Calculated properties

Compound & Symmetry & Case & Functional & Remark & Result \\
\hline
Mn1 O4 Te1 & P21/c & - & r2SCAN+U & - & antiferromagnetic transition temperature 22 K; T_MF 34 K; Curie–Weiss temperature -72 K; width of the magnon spectrum 4.7 meV; largest spin-wave velocity 2.3 km s⁻¹; magnon velocity (minimum) 0.75 km s⁻¹ \\
Bi1 Er1 Pt1 & F-43m & same cell size and shape as ErPtSb & SOGGA11 & - & electronic DOS in a window of about ±0.2 eV centered on the Fermi energy 2.677 states/eV per atom; average Fermi velocity 0.673 10⁵ m/s; spin polarisation in the vicinity of the Fermi level -91.92 %; maximum spin magnetic moment on a single atom 2.646 Bohr magnetons \\
Pm-3m BaZrO3(110) on Fd-3m Y2Ti2O7(110) & - & - & r2SCAN+rVV10 & - & work of separation 1.45 J m-2; shortest distance across the interface 1.80 angstrom; interface dipole 0.465 eV \\
Mo15 Ta1 & Pm-3m & - & HSE06 & - & electronic DOS in a window of about ±0.4 eV centered on the Fermi energy 0.425 states/eV per atom \\
Ca2YAgSe4 & P2/m & - & vdW-DF & - & reciprocal of the direction-averaged inverse hole effective mass 0.599 m₀ \\
BaAuO2 & C2/m & - & PBEsol & - & average volume per atom 18 Å^3/atom \\
La2 Mg1 O1 Y1 & P4/mmm & - & r2SCAN+rVV10 & - & optical reflectivity R at 450 nm 55 %; optical reflectivity R at 550 nm 64 %; optical reflectivity R at 633 nm 62 %; optical reflectivity R at 650 nm 62 % \\
Co1 Cr1 Fe4 & P4/mmm & - & r2SCAN & - & ρ × λ (worst axis) 15.5 ×10⁻¹⁶ Ω m²; degree of transport spin polarisation 13 % \\
W50Mo31Si19 metallic glass & - & - & r2SCAN & a learned potential made the glass & harmonic phonon specific heat at 500 K 0.191 J/g·K; harmonic phonon specific heat at 600 K 0.192 J/g·K \\
Fe1 K1 O3 Rb1 & P-1 & - & r2SCAN+U & - & m_h* (∥ a) 2.6 m₀ \\
Fe4SnSe3S2 & Cmcm & - & r2SCAN+rVV10 & - & D_calc 5.06 g/cm3; energy relative to the most stable decomposition products 33 meV/atom; cohesive energy 4.17 eV atom⁻¹; total DOS at the Fermi energy 0.06 per eV per atom \\
K1 Ra1 S4 V1 & P21/m & - & r2SCAN+rVV10 & - & hole effective mass along b 0.71 m₀; hole band mass in a direction inclined at 13° to [100] 2.8 m₀; m* of holes at 13° from the normal to (001) 14 m₀ \\
Ag4 Au7 Zn1 & P-1 & - & r2SCAN & - & ρ × λ (worst axis) 13.8 ×10⁻¹⁶ Ω m² \\
Ge1 Hg1 Li2 S2 Se2 & Fmm2 & +2% (001) biaxial strain & PBEsol & - & average volume per atom 23 Å^3/atom \\
ordered Mg3In0.5Al0.5 & P4/mmm & - & r2SCAN & - & calculated E_gap 0.0 eV \\
In3 La4 Zn1(110) surface & P4/mmm & terminated by In3 La4 Zn1 over In3 La4 Zn1 & r2SCAN & - & surface relaxation Δz of the outer La atoms (relative to the slab center, outward positive) 0.13 angstrom; surface relaxation Δz of the outer In atoms (relative to the slab center, outward positive) -0.21 angstrom; surface relaxation Δz of the outer Zn atoms (relative to the slab center, outward positive) -0.27 angstrom \\
amorphous Al2O3 & - & Mn on Al's site, mean over sites & HSE06 & this method failed its lab check; a learned potential made the glass & effective correlation energy U for charge state 0 1.86 eV \\
B6 Mo1 Ni20 Zn2 & F-43m & - & r2SCAN & - & net magnetic moment μ 0.0 Bohr magnetons per atom \\
Ni2Ga3/3C-SiC(100) interface & - & - & r2SCAN with HSE06 band edges & this method failed its lab check & electron injection barrier 0.60 eV; hole injection barrier 1.62 eV \\
Hg1 K1 Sb1 Sr1 & F-43m & - & r2SCAN+rVV10 & - & E_above_hull 11 meV/atom; cohesive energy 2.37 eV atom⁻¹; D_calc 5.76 g/cm3; E_form (SOC) -0.763 eV atom⁻¹ \\
Cl8 Fe2 Li1 Rb1 & C2/m & - & r2SCAN+U+rVV10 & - & conduction-band effective mass 33.00 m₀ \\
Bi1 O8 Sb1 Y2 & Cmmm & - & mBJ & - & calculated lowest direct bandgap 1.626 eV \\
Co1 Fe7 & Im-3m & - & r2SCAN+DMFT at 600 K with a fixed double counting, paramagnetic & - & paramagnetic DMFT band gap 0.0 eV; maximum instantaneous local moment along a single axis (DMFT) 2.42 Bohr magnetons; largest long-time local moment (z component, paramagnetic DMFT) 1.95 Bohr magnetons \\
Br3 Cl1 Pd1 Tl2 & Amm2 & - & HSE06 & - & calculated E_gap 1.5 eV \\